PBEsol predicts that a (001)-oriented surface of Ti5VRh6 intermetallic (Immm) (12.1 Å thick film) has a density of states within about 0.2 eV of the Fermi level of 0.923 states/eV per atom. HSEsol gives a (010)-oriented surface of Ca2Zn3In intermetallic (Cm) (4.5 Å thick film) (remark: doubtful: it includes the strain energy of another functional's geometry) a surface energy of 0.9 J/m². r2SCAN+rVV10 predicts that Ga2Te2S (Cc) has a gap slope with pressure of -70.4 meV/GPa, a calculated gap slope with log volume of 2.08 eV, a calculated least direct gap slope with log volume of 2.08 eV and a hydrostatic bulk modulus of 29.5 GPa. LDA gives the manganese germanide Mn3Ge (Pm-3m) (parallel (FM) spin order) a calculated band gap of 0.0 eV. Measurements on Mn3Ge (phase not stated) find a band gap of 0 eV (a metal, no gap). r²SCAN gives Fe2GaSi (P4/mmm) a formation energy of -0.1 eV per atom. r²SCAN gives BaZnPb intermetallic (P63/mmc) a resistivity times mean free path along worst axis of 300 ×10⁻¹⁶ Ω m². HSEsol gives a 2D sheet of Al3B5N5P3 (Cm) (1-layer) (remark: doubtful) a surface electron affinity of 3.8 eV. r2SCANh predicts that double perovskite Cs2NaScCl6 (Fm-3m) has a calculated smallest direct gap of 5.283 eV. r²SCAN predicts that LaPd2ZnAl intermetallic (I-4m2) has a colour CIELAB (L*) of 81, a colour CIELAB (a*) of 1, a colour CIELAB (b*) of 12 and a colour CIELAB (C*) of 12. r²SCAN gives the radium lanthanum protactinium oxide Ra2LaPaO6 (C2/m) a field gradient Vzz (Pa) of -10.2 ×10²¹ V/m² and a field gradient's asymmetry (Pa) of 0.70. HSE06 gives Cl_i in tetragonal BiOCl (P4/nmm) a transition level above valence band (+1/-1) of 1.90 eV and a transition level below conduction band (+1/-1) of 1.68 eV. r²SCAN predicts that Be2ZnPo3 (Fdd2) has a net magnetic moment of 0.0 μB per atom. r2SCAN+rVV10 predicts that SiO2(100) [P41212] on CdTe(100) has a shortest distance across of 2.14 Å. r²SCAN predicts that ZrNiIrSn (F-43m) has a unscreened plasma energy of free electrons of 3.80 eV, a lowest plasmon of 15.65 eV, a sunlight absorbed by an opaque piece of 52 %, a daylight through a 10 nm film of 26 % and a mean interband ε2 from 800 to 2500 nm of 17. r2SCAN+rVV10 gives the potassium lanthanum cerium selenide K3La3CeSe8 (R-3m) a volume of 33 Å³ per atom. HSE06 + spin-orbit coupling predicts that the In0.5625Ga0.4375As/InP interface, coherently strained to (001)-oriented GaAs0.5625Sb0.4375 has an electron barrier from the first layer into the second of 0.317 eV, a hole barrier from the first layer into the second of 0.462 eV, a calculated first layer's gap of 0.615 eV and a calculated second layer's gap of 1.394 eV. r²SCAN predicts that TaRh4Pt7 intermetallic (P-1) has a states at the Fermi level of 1.23 per eV per atom. r2SCAN+rVV10 predicts that K2PbCl2F2 (I4/mmm) has a nearest neighbours (Pb–F) of 2.36 Å, a nearest neighbours (Pb–Cl) of 2.86 Å and a nearest neighbours (K–Cl) of 3.07 Å. r2SCAN+rVV10 shifted to the HSE06 gap predicts that Tl5Br4F (I4/mmm) has a refractive index at long wavelengths of 2.22, an electronic permittivity of 4.93, a refractive index at 589 nm of 2.37, a birefringence at long wavelengths of 0.023, a birefringence at 589 nm of 0.062 and an onset of direct absorption at 1 per μm of 2.46 eV. PBEsol gives K4Au4Se2TeS (Imm2) a formation energy of -0.7 eV per atom. r²SCAN gives Y5ScS6 (C2/m) a volume of 21 Å³ per atom. r2SCAN with HSE06 band edges gives Cr_Dy in cubic Dy2O3 (at (0, 0, 0) on Wyckoff site 8a, growth optimized to form this defect) a formation energy with Fermi level at valence band top (charge -3) of 17.43 eV. r2SCAN+rVV10 gives the OF2(010) surface (Imm2) a surface energy of 0.1 J/m². HSE06 gives TlMo(AsO4)2 (P-1) a calculated least direct gap of 1.71 eV. r²SCAN gives Pd6CuZn2 (P42/mnm) a states at the Fermi level of 0.21 per eV per atom. r2SCAN+D3(BJ) predicts that Sn5BiSb4 (I4/mmm) has a calculated band gap of 0.0 eV. HSE06 + spin-orbit coupling gives holes in Sr2PtTiO6 (I4/m) a highest power factor over relaxation time (300 K) of 20 ×10¹⁰ W/(m K² s), a highest power factor over relaxation time (600 K) of 37 ×10¹⁰ W/(m K² s) and a highest power factor over relaxation time (900 K) of 45 ×10¹⁰ W/(m K² s). HSE06 predicts that the Mg_Zr-Vac_O complex in monoclinic ZrO2 (P21/c) has a net spin moment (charge 0) of 0 μB, a net spin moment (charge -1) of 1 μB and a net spin moment (charge -2) of 0 μB. RPA@r2SCAN gives the copper titanium nitride Cu2TiN2 (P-3m1) a formation energy of -0.4 eV per atom. HSE06 predicts that Zr_Al in AlMgO glass (atomic ratio Al:Mg:O = 28.6:14.3:57.1) (average over sites) (remark: this method failed its lab check; a learned potential made the glass) has a transition level above valence band (+1/0) of 5.15 eV, a transition level below conduction band (+1/0) of 0.02 eV, a transition level above valence band (0/-1) of 4.45 eV, a transition level below conduction band (0/-1) of 0.73 eV, a transition level above valence band (+1/-1) of 4.80 eV and a transition level below conduction band (+1/-1) of 0.37 eV. r²SCAN predicts that the calcium copper silver silicide CaCuAgSi2 (I-4m2) has an interband ε2 (3 eV) of 11 and an interband ε2 (5 eV) of 6.5. r²SCAN gives ScMgPd intermetallic (I4mm) a field gradient Vzz (Sc) of 2.45 ×10²¹ V/m², a field gradient's asymmetry (Sc) of 0.00, a quadrupole coupling size (Sc) of 13.0 MHz, a highest NQR line (Sc) of 2.79 MHz, a field gradient Vzz (Mg) of 0.14 ×10²¹ V/m² and a field gradient's asymmetry (Mg) of 0.00.